Calculated properties

When cristobalite-type GeO2 in P41212 is calculated with PBEsol+D3(BJ), the minimum optical phonon frequency ω_min at the Γ point (imaginary modes negative) is 80.72 cm^-1.

We ran DFT (r2SCAN) on rock-salt TiN in Fm-3m (-3.6% uniaxial strain along [110], other dimensions held) and found that its minimum optical phonon frequency ω_min at the Γ point (imaginary modes negative) is 523.7 cm^-1.

We ran PET-OMat-S (machine-learned potential) on Al4Ce in I4/mmm and found that its minimum optical phonon frequency ω_min at the Γ point (imaginary modes negative) is 105.6 cm^-1.

When AlIrTi in I4mm is calculated with DFT (PBEsol), the minimum optical phonon frequency ω_min at the Γ point (imaginary modes negative) is 185.7 cm^-1, the ρab (phonon-limited, 300 K) is 55.19 μΩ·cm, the c-axis resistivity due to electron-phonon scattering at room temperature is 35.28 μΩ·cm, the total EPC strength λ is 0.467 and the electron MFP at room temperature is 3.902 nm.

We ran WC on zincblende AlP in F-43m (+0.8% (110) biaxial strain) and found that its minimum optical phonon frequency ω_min at the Γ point (imaginary modes negative) is 426.9 cm^-1.

When IrCu in P4/mmm is calculated with DFT (LDA), the minimum optical phonon frequency ω_min at the Γ point (imaginary modes negative) is 171.6 cm^-1.

When Al5RuTa2 in P4/mmm is calculated with DFT (PBEsol), the minimum optical phonon frequency ω_min at the Γ point (imaginary modes negative) is 84.02 cm^-1.

When NbMoSiC in P-6m2 is calculated with SevenNet-0 (machine-learned potential), the minimum optical phonon frequency ω_min at the Γ point (imaginary modes negative) is 75.63 cm^-1.

When D03 AlCu3 (+2.4% (001) biaxial strain) is calculated with DFT (PBEsol), the minimum optical phonon frequency ω_min at the Γ point (imaginary modes negative) is 156.2 cm^-1.

We ran MACE-MPA-0 (machine-learned potential) on Sn2PdAg in P-3m1 and found that its minimum optical phonon frequency ω_min at the Γ point (imaginary modes negative) is 69.25 cm^-1.

We ran EAM (force field) on Co6WTa in P-6m2 and found that its minimum optical phonon frequency ω_min at the Γ point (imaginary modes negative) is 41.42 cm^-1.

When Ni9PtFe2 in P4/mmm is calculated with EAM (force field), the minimum optical phonon frequency ω_min at the Γ point (imaginary modes negative) is 91.70 cm^-1.

We ran PET-OMat-S (machine-learned potential) on MgAgLiTe2 in C2/m and found that its minimum optical phonon frequency ω_min at the Γ point (imaginary modes negative) is -39.12 cm^-1.

When Ti2PtAl in P3m1 is calculated with EAM (force field) (remark: doubtful: it relaxed to a cell whose proportions differ from the given one's by over 8%), the minimum optical phonon frequency ω_min at the Γ point (imaginary modes negative) is 53.30 cm^-1.

When rutile SnO2 in P42/mnm is calculated with rigid-ion Morse (force field), the minimum optical phonon frequency ω_min at the Γ point (imaginary modes negative) is 171.3 cm^-1.

We ran DFT (r2SCAN) on breithauptite (NiSb) (under 20 GPa pressure) and found that its minimum optical phonon frequency ω_min at the Γ point (imaginary modes negative) is 172.3 cm^-1, its ρab (phonon-limited, 300 K) is 5.059 μΩ·cm, its c-axis resistivity due to electron-phonon scattering at room temperature is 6.772 μΩ·cm, its total EPC strength λ is 0.221 and its electron MFP at room temperature is 19.16 nm.